First-principles data

monoclinic Hg2Zn3TeS2Se2 (Pm) by Stillinger-Weber (force field) -> volume of the conventional unit cell 491.5 Å³, number of atoms in the cell 20
trigonal MnCo3Al2 (P-3m1) by PET-OMat-S (machine-learned potential) -> volume of the conventional unit cell 138.8 Å³, number of formula units Z 2
hexagonal Ti3Ta3GeSi2 (P-62m) by PET-MAD-S 1.6 (machine-learned potential) -> volume of the conventional unit cell (9 atoms) 142.5 Å³
orthorhombic K2Ba3S6 (Pmm2) by r2SCAN+rVV10 -> volume of the conventional unit cell 335.3 Å³, number of atoms in the cell 11, volume per atom 30.48 Å³